DFT results

r2SCAN gives Ba4La2Zn in I4/mmm a ΔH_f of -0.04 eV atom⁻¹.
r2SCAN+D3(BJ) predicts that NaKS in P4/nmm (remark: doubtful: it includes the strain energy of another functional's geometry) has a ΔH_f of -1.13 eV atom⁻¹.
r2SCAN+rVV10 gives Cs6SI2Cl2 in C2/m a ΔH_f of -1.77 eV atom⁻¹.
LDA gives Mn3BiI3 in Pm (remark: not the ground state) a ΔH_f of 0.18 eV atom⁻¹.
r2SCAN predicts that AgHg2BS4 in Pmn21 has a ΔH_f of -0.28 eV atom⁻¹.
PET-MAD-S 1.6 (machine-learned potential) gives TiWN in Imma a ΔH_f of -0.84 eV atom⁻¹.
LDA predicts that VN4 in P-1 (remark: not the ground state; doubtful: it includes the strain energy of another functional's geometry) has a ΔH_f of -0.15 eV atom⁻¹.
r2SCAN+U predicts that TlCaUBr6 in P-31c has a ΔH_f of -1.79 eV atom⁻¹.
MS0 predicts that LaAuInGa2 in Imm2 has a ΔH_f of -0.73 eV atom⁻¹.
PET-OMat-S (machine-learned potential) predicts that ZrTi7Au2Ag2 in I4mm has a ΔH_f of -0.22 eV atom⁻¹.
r2SCAN+rVV10 gives Ba3AlS4Cl in Pnma a ΔH_f of -2.34 eV atom⁻¹.
r2SCAN gives Ti2TaSn in Cmcm a ΔH_f of -0.30 eV atom⁻¹.
r2SCAN gives Ag3NiSb3S8 in R-3m a ΔH_f of -0.22 eV atom⁻¹.
r2SCAN+D3(BJ) gives PoTeSe4 in C2 a ΔH_f of -0.03 eV atom⁻¹.
PBEsol predicts that Ca2Sn3 in Immm has a ΔH_f of -0.55 eV atom⁻¹.
r2SCAN+U gives NiIrF6 in P-31c a ΔH_f of -1.91 eV atom⁻¹.
r2SCAN+U gives V6F13 in P-1 a ΔH_f of -2.97 eV atom⁻¹.
r2SCAN gives TiV2C3 in C2/m a ΔH_f of -0.69 eV atom⁻¹.
r2SCAN predicts that Cu2BiMnSe4 in I-42m has a ΔH_f of -0.40 eV atom⁻¹.
r2SCAN gives Fe2VCSn in P4/mmm (remark: not the ground state) a ΔH_f of -0.03 eV atom⁻¹.
HSE06+D3(BJ) predicts that CdClI in C2/m (remark: doubtful: it includes the strain energy of another functional's geometry) has a ΔH_f of -1.12 eV atom⁻¹.
r2SCAN predicts that In4Ga3P5Bi2 in R3m has a ΔH_f of -0.04 eV atom⁻¹.
r2SCAN predicts that Sr2NiPtIn4 in Amm2 has a ΔH_f of -0.60 eV atom⁻¹.
r2SCAN predicts that ZnSiO3 in P63/mmc has a ΔH_f of -2.15 eV atom⁻¹. Measurements on ZnSiO3 (phase not stated) find a formation enthalpy of -1232 kJ/mol, or -2.554 eV/atom (298 K).